Simulation summary

CsNa2LiF4 in Cmcm was studied in HSE06, where its calculated band gap equals 8.25 eV. AuNa3O in No. 221 was studied in r2SCAN, where its calculated band gap equals 1.36 eV. Within HSE06, Ti7W6O30 in P1 is found to have a calculated band gap of 0.00 eV. CuAu-ordered Ga0.5Al0.5N in No. 115 was studied in HSE06, where its calculated band gap equals 4.22 eV. Within HSE06, AgAsO3 in Pnn2 is found to have a calculated band gap of 1.42 eV. Ag4Cu in No. 129 was studied in r2SCAN+D3(BJ), where its calculated band gap equals 0.00 eV. K3NaN4Br2 in Cm (on the lattice of K3NaN4Cl2) was studied in r2SCAN, where its calculated band gap equals 0.00 eV. Within r2SCAN+rVV10, K2AgSnBr6 in I4/m is found to have a calculated band gap of 0.00 eV. Within SCAN+rVV10, IrO4Ru in No. 65 (periodic 1/1 multilayer) is found to have a calculated band gap of 0.00 eV. Within HSE06, Y4IrTe2Se in P2/m is found to have a calculated band gap of 0.00 eV. Within GW (G₀W₀@r2SCAN), Ge2N2O in No. 36 is found to have a calculated band gap of 5.04 eV. Within HSE06, Cu2HgIn2S5 in No. 20 is found to have a calculated band gap of 0.97 eV. Within HSE06, LaPt3Rh2 in No. 65 is found to have a calculated band gap of 0.00 eV. Within vdW-DF2, La2Fe4AsPN2 in Amm2 (spins ferromagnetic) is found to have a calculated band gap of 0.00 eV. Within r2SCAN, YNi2Ga in P63/mmc (-1.5% biaxial strain in the (0001) plane) is found to have a calculated band gap of 0.00 eV. IrMgP in No. 187 was studied in PBEsol, where its calculated band gap equals 0.00 eV.